Computed values

## Ba3CuTi2O8 (space group C2/m)
r2SCAN+U results
conventional cell volume: 437.9 Å³
number of atoms in the cell: 28

## HgZn3Te4 (space group Amm2)
r²SCAN results
unit-cell volume: 483.4 Å³
number of formula units Z: 2

## MgY3Sn2 (space group P4/mmm)
vdW-DF-cx results
unit cell volume: 155.8 Å³
number of formula units Z: 1
volume per atom: 25.96 Å³

## Fe5 Ni6 Pt1 (space group Cmmm, #65)
EAM (force field) results
unit-cell volume (Z = 2): 271.1 Å³

## CrRu3 (space group Pm-3m)
MS-PBEl results
unit cell volume (Z = 1): 52.22 Å³
volume per atom: 13.05 Å³

## Pb2MgGeSe2S2 (space group C2)
rSCAN results
cell volume (32 atoms): 773.0 Å³
volume per atom: 24.16 Å³

## Br6 K2 Na1 U1 (space group Fm-3m, #225)
PBEsol results
volume of the unit cell (40 atoms): 1452 Å³

## Au1 Cu4 Zr1 (space group P6/mmm, #191)
r2SCAN+SOC results
unit cell volume (6 atoms): 86.86 Å³

## Ag4InGaAl2S8 (space group Amm2)
r²SCAN results
unit-cell volume: 702.4 Å³
number of formula units Z: 2

## Al3GaN4 (space group I-42m)
BLYP+D3(BJ) results
unit cell volume (16 atoms): 172.4 Å³

## Ba1 Ca1 O6 Ti2 (space group Amm2, #38)
AM05 results
unit cell volume (20 atoms): 243.4 Å³
volume per atom: 12.17 Å³

## t-Te
optB88-vdW results
cell volume (3 atoms): 103.9 Å³

## V2CSn MAX phase
r²SCAN results
volume of the unit cell: 107.8 Å³
number of formula units Z: 2

## Ga1 La1 Rh1 (space group Amm2, #38)
PBEsol results
conventional cell volume (Z = 2): 130.8 Å³

## fcc Ru
rSCAN results
unit cell volume: 54.15 Å³
number of atoms in the cell: 4

## PbGe8C (space group R3m)
PBEsol results
cell volume V (hexagonal axes): 664.7 Å³
number of atoms in the cell: 30

## Cd2 Se1 Te1 (space group Pmmn, #59)
r²SCAN results
unit cell volume (8 atoms): 204.5 Å³
volume per atom: 25.56 Å³

## Ge2 Sr1 (space group P-3m1, #164)
r²SCAN results
cell volume (3 atoms): 76.20 Å³

## Al3 In2 N7 Sc2 (space group R3m, #160)
r²SCAN results
cell volume V (hexagonal axes): 438.1 Å³
number of formula units Z: 3

## BiSbS2Te (space group Cm)
r2SCAN+D3(BJ) results
unit-cell volume (20 atoms): 556.7 Å³

## As1 In1 O3 (space group Pna21, #33)
r²SCAN results
unit cell volume: 257.4 Å³
number of formula units Z: 4

## Cd1 La2 Mn1 O6 (space group P21/c, #14)
PBE results
unit cell volume (20 atoms): 265.8 Å³
volume per atom: 13.29 Å³

## monoclinic LaPO4
r²SCAN results
unit cell volume: 308.2 Å³
number of atoms in the cell: 24

## Ir1 Pt1 (space group R-3m, #166)
r²SCAN results
unit cell volume (hexagonal axes): 177.8 Å³
number of atoms in the cell: 12
volume per atom: 14.82 Å³